DFT results

MACE-MPA-0+D3(BJ) (machine-learned potential) predicts that Kr (P63/mmc) has an energy relative to the fcc structure of 1.17 meV/atom.